First-principles data

Compound & Symmetry & Theory & Result \\
\hline
CoAu3Zn4 & P4/mmm & r²SCAN & unit cell volume 118.0 Å³; number of atoms in the cell 8; volume per atom 14.75 Å³ \\
WO3 & P6 & r²SCAN & conventional cell volume 343.2 Å³; number of atoms in the cell 24 \\
Li$_2$PdSn & F-43m & r2SCAN+rVV10 & unit cell volume 251.2 Å³; number of atoms in the cell 16 \\
La2IrPt3As4 & P-4m2 & r²SCAN & cell volume (Z = 1) 195.5 Å³ \\